First-principles data

Compound, Space group, Method, Result
AuAlSe₂, I4̄2m, r2SCAN+rVV10, electron density of states mass 1.0 m_e; effective density of conduction states at 300 K 2.6e+19 per cm³; distance to the next conduction band 0.19 eV; hole mass 0.62 m_e; hole density of states mass 2.0 m_e; effective density of valence states at 300 K 7e+19 per cm³
C₁₈H₈S₆, P2₁/c, r2SCAN+rVV10, electron density of states mass 4.1 m_e; effective density of conduction states at 300 K 2.1e+20 per cm³; distance to the next conduction band 0.00 eV; hole mass 6.9 m_e; hole density of states mass 11 m_e; effective density of valence states at 300 K 8.7e+20 per cm³
PbVO(PO₄), P1̄, r2SCAN+U, electron density of states mass 8.5 m_e; effective density of conduction states at 300 K 6.2e+20 per cm³; distance to the next conduction band of its spin 1.09 eV; hole mass 4.1 m_e; hole density of states mass 7.4 m_e; effective density of valence states at 300 K 5.1e+20 per cm³
CsBaCrCl₆, P312, r2SCAN+U+rVV10, electron density of states mass 10 m_e; effective density of conduction states at 300 K 8.2e+20 per cm³; distance to the next conduction band of its spin 0.00 eV; distance to the conduction bottom of the other spin 1.34 eV; hole mass 13 m_e; hole density of states mass 9.4 m_e
Cs₂KAgO₂, Pnnm, r2SCAN+rVV10, electron density of states mass 0.68 m_e; effective density of conduction states at 300 K 1.4e+19 per cm³; distance to the next conduction band 0.18 eV; hole mass 5.1 m_e; hole density of states mass 6.4 m_e; effective density of valence states at 300 K 4e+20 per cm³
Rb₂TlVOF₅, I4mm, r2SCAN+U, electron density of states mass 16 m_e; effective density of conduction states at 300 K 1.5e+21 per cm³; distance to the next conduction band of its spin 0.00 eV; distance to the conduction bottom of the other spin 0.76 eV; hole mass 40 m_e; hole density of states mass 15 m_e
Ge4Te3S, P2/c, r2SCAN+rVV10, electron density of states mass 0.54 m_e; effective density of conduction states at 300 K 9.9e+18 per cm³; distance to the next conduction band 0.01 eV; hole mass 0.099 m_e; hole density of states mass 0.21 m_e; effective density of valence states at 300 K 2.4e+18 per cm³
Cs2KIrCl6, Fm-3m, r2SCAN+rVV10, electron density of states mass 2.0 m_e; effective density of conduction states at 300 K 7.4e+19 per cm³; distance to the next conduction band 0.32 eV; hole mass 4.5 m_e; hole density of states mass 15 m_e; effective density of valence states at 300 K 1.5e+21 per cm³
Sr₄N₂IF, R3̄m, DFT-r2SCAN, electron density of states mass 0.37 m_e; effective density of conduction states at 300 K 5.5e+18 per cm³; distance to the next conduction band 1.60 eV; hole mass 14 m_e; hole density of states mass 29 m_e; effective density of valence states at 300 K 3.9e+21 per cm³
SrCaSi, P4/nmm, DFT-r2SCAN, electron density of states mass 0.75 m_e; effective density of conduction states at 300 K 1.6e+19 per cm³; distance to the next conduction band 0.00 eV; hole mass 0.96 m_e; hole density of states mass 2.0 m_e; effective density of valence states at 300 K 7.3e+19 per cm³
Zn3P2S8, P-3m1, DFT-r2SCAN, electron density of states mass 1.7 m_e; effective density of conduction states at 300 K 5.3e+19 per cm³; distance to the next conduction band 0.67 eV; hole mass 1.1 m_e; hole density of states mass 1.2 m_e; effective density of valence states at 300 K 3.2e+19 per cm³
SrBi₁₅Ti₁₂O₄₈, P1, DFT-r2SCAN, electron density of states mass 1.9 m_e; effective density of conduction states at 300 K 6.5e+19 per cm³; distance to the next conduction band of its spin 2.47 eV; distance to the conduction bottom of the other spin 2.47 eV; hole mass 3.3 m_e; hole density of states mass 2.4 m_e
C18H14O, P-1, r2SCAN+rVV10, electron density of states mass 11 m_e; effective density of conduction states at 300 K 9e+20 per cm³; distance to the next conduction band 0.00 eV; hole mass 7.6 m_e; hole density of states mass 6.6 m_e; effective density of valence states at 300 K 4.3e+20 per cm³
LiAgCaBr₄, Imma, r2SCAN+rVV10, electron density of states mass 0.35 m_e; effective density of conduction states at 300 K 5.2e+18 per cm³; distance to the next conduction band 0.91 eV; hole mass 2.2 m_e; hole density of states mass 2.6 m_e; effective density of valence states at 300 K 1e+20 per cm³
Mg₇(HPO₄)₄(PO₄)₂, P1̄, DFT-r2SCAN, electron density of states mass 0.49 m_e; effective density of conduction states at 300 K 8.6e+18 per cm³; distance to the next conduction band 2.13 eV; hole mass 7.7 m_e; hole density of states mass 8.6 m_e; effective density of valence states at 300 K 6.4e+20 per cm³
ZnCm₂TiO₆, P2₁/c, DFT-r2SCAN, electron density of states mass 6.4 m_e; effective density of conduction states at 300 K 4e+20 per cm³; distance to the next conduction band of its spin 0.00 eV; hole mass 10 m_e; hole density of states mass 18 m_e; effective density of valence states at 300 K 2e+21 per cm³